formula & space group & functional & unscreened Drude ħω_p [eV] & unscreened plasma energy (minimum over polarisation directions) [eV] & first (lowest) plasmon energy [eV] & photon-energy span of the clear window above the plasmon [eV] & plasmonic figure of merit −ε′/ε″ at 633 nm & fraction of incident sunlight absorbed by an opaque specimen [%] \\
\hline
barium niobium oxide (Ba$_4$Nb$_4$O$_{11}$) & P4/mmm, tetragonal & r²SCAN & 3.63 & 1.85 & 2.35 & 1.44 & 1.0 & 46 \\